Simulation summary

hexagonal ScNb3O6 (space group P-62m, #189) by r2SCANh => unit cell volume (10 atoms) 119.1 Å³, volume per atom 11.91 Å³
tetragonal ScRh2PtB (space group P4/mmm, #123) by WC => unit-cell volume (Z = 1) 69.83 Å³, volume per atom 13.97 Å³
Sc5InN6 (space group C2/m) by r2SCAN => cell volume V 280.2 Å³, number of formula units Z 2
cubic CeN (cerium mononitride) (space group Fm-3m, #225) by PBE+D3 => unit-cell volume 125.7 Å³, number of formula units Z 4